Calculated properties

[r²SCAN] SrP5 (Pnma): DOS at the Fermi level = 0.078 per eV per atom
[r2SCAN+rVV10] tin telluride SnTe (Pnma): first-order pressure coefficient of the electronic gap = -217 meV/GPa, computed band-gap deformation potential dE_g/d ln V = 5.26 eV, computed aV (lowest direct gap) = 2.90 eV, bulk modulus of elasticity = 24.2 GPa [experiment: SnTe (cubic, Fm-3m): bulk modulus 44.7 GPa (single crystal, 150 K, from single-crystal elastic constants)]
[HSE06] antifluorite K₂O: computed minimum vertical gap between the valence and conduction bands = 3.59 eV, ρ = 2.40 g/cc, E_compound − E_competing phases = -139 meV atom⁻¹ [experiment: density 2.32 g/cm³ (cubic, 298 K)]
[r²SCAN] pyrochlore Sm₂Pt₂O₇: ρ = 9.65 g/cc, E_compound − E_competing phases = -100 meV atom⁻¹
[MS-B86bl] B₃PAsSb (P3m1): volume = 15 Å^3/atom
[r²SCAN] barium manganese nickel arsenide BaMnNiAs₂ (I4̄m2): heat of formation = -0.8 eV atom⁻¹
[r²SCAN] ordered MgSiAs₀.₅P₁.₅ (C2): computed minimum vertical gap between the valence and conduction bands = 1.57 eV
[r²SCAN] FrLa(SeO₄)₂ (P3̄): electron mass m* in the basal (ab) plane = 0.73 m_0, electron effective mass along the c axis = 0.67 m_0
[PET-MAD-S 1.6 (machine-learned potential)] cesium sodium mercury fluoride CsNaHgF₆ (P3m1): lowest ω_opt(Γ) (< 0 if imaginary) = -81.63 cm-1
[r²SCAN] ordered W₀.₇₅Mo₀.₂₅ (P4/mmm): plasma energy ħω_p along a = 7.5 eV, c-axis plasma frequency = 7.5 eV
[r²SCAN] Y-Sc-Au compound Y₂ScAu₂ (P4/mbm): heat of formation = -0.7 eV atom⁻¹
[r2SCAN with spin–orbit coupling] calcium copper phosphide CaCu₂P₂ (I4/mmm) (remark: The undoped crystal's own electrons and holes change the coefficient by 10 μV/K or more up to 10²¹ per cm³ at 300 K, up to 10²¹ at 600 K and up to 10²¹ at 900 K, and the second set's often at heavier doping and lower temperature too. Those values, of which some even have their sign reversed, hang on the overlap, and on giving electrons and holes the same relaxation time. r2SCAN can close a real gap): σ/τ at zero doping and T = 300 K = 170 ×10¹⁸ per Ω m s, σ/τ at zero doping and T = 600 K = 170 ×10¹⁸ per Ω m s, σ/τ at zero doping and T = 900 K = 180 ×10¹⁸ per Ω m s
[PET-OMAD-S (machine-learned potential)] magnesium lithium tin telluride MgLi₂SnTe₄ (I4̄): lowest ω_opt(Γ) (< 0 if imaginary) = 40.80 cm-1
[r2SCAN+D3(BJ)-ATM] Ge₂PtS₂Te₂, neutral antisite Ge on the Pt sublattice in a sheet, 35-atom cell: CBM depth below vacuum = 5.2 eV
[r²SCAN] Ni-Pt-Cu compound NiPt₂Cu (R3̄m): K0 = 219 GPa
[r²SCAN] lanthanum oxide La₂O₃ (P3̄m1), Sn interstitial migration, hexagonal, +4 charge state: migration barrier within the (0 0 1) plane = 1.43 eV, activation barrier for 3D migration (upper bound) = 2.84 eV
[r2SCAN+rVV10] silver magnesium gallium selenide AgMgGaSe₃ (Cm): average Ag Bader charge = 0.32 e, average Mg Bader charge = 1.64 e, average Ga Bader charge = 1.11 e, average Se Bader charge = -1.02 e
[r²SCAN] K3LiPb2O6 (C2/m): density-of-states mass of conduction electrons = 0.42 m_0, electron effective density of states (Nc) at room temperature = 6.8e+18 cm^-3, energy of the next conduction band above the lowest one = 2.34 eV, hole effective mass mp* = 4.0 m_0, m*_DOS,h = 15 m_0, VB effective density of states at room temperature = 1.4e+21 cm^-3
[r2SCAN+rVV10] thallium chromium plutonium selenide Tl₃Cr₂PuSe₆ (C2/m): DOS at EF with SOC = 0.36 per eV per atom
[PET-MAD-S 1.6 (machine-learned potential)] strontium silver phosphide SrAg₂P₄ (I4/mmm): VRH shear modulus G = 21.65 GPa, Hill Young's modulus EH = 58.04 GPa, elastic constant C11 = 104.1 GPa, elastic constant C12 = 27.38 GPa, elastic constant C13 = 44.93 GPa, elastic constant C33 = 105.7 GPa
[r²SCAN] ilmenite-type MgGeO₃ (R3̄), at 600 K: phononic part of the thermal conductivity = 7.7 W m⁻¹ K⁻¹, lattice contribution to thermal conductivity in the isotopically pure limit = 7.8 W m⁻¹ K⁻¹, lattice thermal conductivity at a grain size of 100 nm = 5.6 W m⁻¹ K⁻¹, lattice thermal diffusivity = 2.0 mm²/s, constant-volume heat capacity = 3.87 MJ/(m³ K), specific-heat-weighted anharmonic phonon linewidth in percent of frequency = 2.7
[r²SCAN] titanium chromium arsenide TiCrAs (P6̄2m): heat of formation = -0.6 eV atom⁻¹
[r2SCAN+rVV10] Sb₂₄S₇₆ glass: mass density = 3.307 g/cc, mean bond distance = 2.358 Å
[r2SCAN+rVV10] C₁₇H₁₆O₄S (Cc): CBM effective mass = 13.00 m_0